DFT results

Ti3Se4 in C2/m was studied in DFT-r2SCAN, where its volume per atom equals 20.2 Å³/atom.

Within PET-MAD-S 1.6 (machine-learned potential), ZrTaBSn in P3m1 (remark: without LO-TO splitting) is found to have a highest phonon wavenumber at q = 0 (without LO–TO splitting) of 660 1/cm.

a tetragonal ZrAl<sub>3</sub>(001)/tetragonal RuO<sub>2</sub>(110) junction was studied in r2SCAN+rVV10, where its work of separation W<sub>sep</sub> equals 3.67 J m⁻², its shortest distance across the interface equals 1.74 Å and its contact potential equals -1.27 eV.

RuCoIrTi in F-43m was studied in MACE-MPA-0 (machine-learned potential), where its volume per atom equals 14.0 Å³/atom.

Within DFT-r2SCAN, Ca4FeNi2C5 in C2/m is found to have a net spin moment of 0.00 μB/atom.

Within DFT-r2SCAN, Zr8ZnC4 in I4/m is found to have an absorptive part ε<sub>2</sub> of the interband dielectric function averaged from 800 to 2500 nm of 32.

YGdO<sub>2</sub>Se in P3m1 was studied in DFT-r2SCAN, where its average Bader charge of Gd equals 2.05 e, its average Bader charge of Y equals 2.14 e, its average Bader charge of O equals -1.42 e and its average Bader charge of Se equals -1.35 e.

patronite vanadium tetrasulfide in C2/c (at 300 K) was studied in r2SCAN+rVV10, where its third-order force as a percentage of the second-order force for classical thermal displacements equals 17, its percentage contribution of four-phonon processes to the scattering of heat-carrying phonons equals 11 and its tunnelling contribution as a percentage of thermal conductivity equals 3.